Ni2Al3Si (P4/nmm) by DFT (r2SCAN) => magnetic moment 0.00 μB per formula unit
AgMnO2 (P2/c) by hybrid DFT (HSE06) => magnetic moment per formula unit 0.48 μB
LaNi3Cu2Ge3 (Cmcm) by DFT (r2SCAN) => total magnetic moment 0.00 μB per formula unit
Fe2CrCl8 (Cm) by r2SCAN+U+rVV10 => net magnetic moment 6.00 μB per formula unit